Calculated properties

We ran r²SCAN on CuSi3 (R-3m) and found that its volume is 17.7 Å³/atom.
When NiFeTe2 (P-4m2) is calculated with r2SCAN+rVV10, the formation energy is -0.13 eV/atom.
When CeY2PuO8 (Pmmm) is calculated with r2SCAN+U, the formation energy is -3.48 eV/atom.
We ran r2SCAN+rVV10 with HSE06 band edges on a Li_Zn center in ZnSnSbAs (Cc) (under the most favorable growth conditions for the defect) and found that its formation energy with Fermi level at valence band top (charge 0) is 0.90 eV and its formation energy with Fermi level at valence band top (charge -1) is 0.91 eV.
We ran r²SCAN on a neutral Vac_C center in Zr3TiC4 (R-3m) and found that its change of the net moment by a vacancy is 0.00 μB.
We ran r²SCAN on Ac2CdZrO6 (P21/c) and found that its formation energy is -3.24 eV/atom.
When Mg5LaAg4 (P4/mmm) is calculated with PET-MAD-S 1.6 (machine-learned potential) (remark: without LO-TO splitting), the highest zone-center phonon frequency is 252 cm-1.
When the (100) CoPt3 surface (I4/mmm) (slab thickness = 3.8 Å) is calculated with r2SCAN+rVV10, the density of states within about 0.2 eV of the Fermi level is 0.746 states/eV per atom, the spin polarisation near the Fermi level is -18.68 % and the largest spin moment on one atom is 2.434 μB.
When V3NbFe2 (P4/mmm) is calculated with r2SCAN+rVV10 (remark: doubtful), the formation energy is 0.00 eV/atom.
We ran r2SCAN+U on BaV2(P2O7)2 (P-1) and found that its net magnetic moment is 0.19 μB/atom.
We ran r²SCAN on ScZr2P3 (Pnma) and found that its volume is 18.6 Å³/atom.
When LaPd2Au (Pmma) is calculated with r²SCAN, the bulk modulus is 104 GPa.